DFT results

Ba3SrZn2S6 [Cm, No. 8] was studied in GGA-PBEsol, where its unit cell volume equals 618.4 Å³ and its number of formula units Z equals 2.
BaCrO4 (barium chromate) [I4_1/a, No. 88] was studied in HSE, where its unit cell volume equals 377.5 Å³ and its number of atoms in the cell equals 24.
Fr2Cs3RbH6 [Cm] was studied in GGA-PBEsol, where its unit cell volume (24 atoms) equals 728.0 Å³.
Within r²SCAN, Ru2Be17 [R-3m, No. 166] is found to have a unit cell volume (hexagonal axes, 57 atoms) of 470.8 Å³.
Within r²SCAN, La3O2S [P-3m1] is found to have a unit cell volume of 117.9 Å³ and a number of atoms in the cell of 6.
Within GGA-PBEsol, Cd2STe [P-4m2, No. 115] is found to have a unit cell volume of 115.9 Å³, a number of formula units Z of 1 and a volume per atom of 28.97 Å³.
Within PET-OMAD-S (machine-learned potential), K2Te5 [C2/m, No. 12] is found to have a unit cell volume (Z = 2) of 499.9 Å³.
BaCaZr2O6 [Cmmm, No. 65] was studied in rigid-ion Morse (force field), where its unit cell volume equals 283.9 Å³, its number of formula units Z equals 2 and its volume per atom equals 14.20 Å³.
Within r²SCAN, Ra2TiO4 [C2/m, No. 12] is found to have a unit cell volume (28 atoms) of 531.4 Å³ and a volume per atom of 18.98 Å³.
YLu5Ru4Ni2 [I4/mmm] was studied in GGA-PBEsol, where its unit cell volume equals 425.8 Å³ and its number of atoms in the cell equals 24.
Within HSE, BaAgHgGa3 [P6_3/mmc, No. 194] is found to have a unit cell volume (12 atoms) of 275.1 Å³.
K3I3F10 [Cmmm, No. 65] was studied in GGA-PBE, where its unit cell volume equals 937.9 Å³ and its number of formula units Z equals 2.
CaBiAlTiO6 [R3, No. 146] was studied in r²SCAN, where its unit cell volume (hexagonal axes) equals 338.1 Å³, its number of formula units Z equals 3 and its volume per atom equals 11.27 Å³.
LaMoN3 [P4mm, No. 99] was studied in GGA-PBE, where its unit cell volume equals 69.78 Å³, its number of atoms in the cell equals 5 and its volume per atom equals 13.96 Å³.
BaSrTi2O6 (BST50) [Pm, No. 6] was studied in PET-OMAD-S (machine-learned potential), where its unit cell volume equals 122.6 Å³ and its number of atoms in the cell equals 10.
IrPtNi6Si8 [Pm, No. 6] was studied in GGA-PBEsol, where its unit cell volume equals 200.7 Å³, its number of atoms in the cell equals 16 and its volume per atom equals 12.54 Å³.
Within GFN1-xTB (tight binding), Ga4SbAs3 [P3m1] is found to have a unit cell volume of 202.3 Å³ and a number of formula units Z of 1.
Within GFN1-xTB (tight binding), Be4CdTe5 [I-4m2, No. 119] is found to have a unit cell volume (20 atoms) of 472.9 Å³.
Al2Ga2P3As [Pm, No. 6] was studied in GFN1-xTB (tight binding), where its unit cell volume (8 atoms) equals 176.3 Å³.
PbOsPAs [P3m1, No. 156] was studied in DFT-LDA, where its unit cell volume (Z = 1) equals 93.30 Å³.
Within GGA-PBEsol, BaAlGaB2O7 [R3] is found to have a unit cell volume (hexagonal axes) of 546.3 Å³, a number of formula units Z of 3 and a volume per atom of 15.17 Å³.
Within r2SCAN+rVV10, rock-salt scandium phosphide [Fm-3m, No. 225] is found to have a unit cell volume of 149.3 Å³, a number of atoms in the cell of 8 and a volume per atom of 18.66 Å³.
Within HISS, Cu2HgGeTeSSe2 [P1] is found to have a unit cell volume of 188.3 Å³, a number of atoms in the cell of 8 and a volume per atom of 23.54 Å³.
Within PET-OMat-S (machine-learned potential), CdFeIr2 [Fm-3m, No. 225] is found to have a unit cell volume (Z = 4) of 245.1 Å³.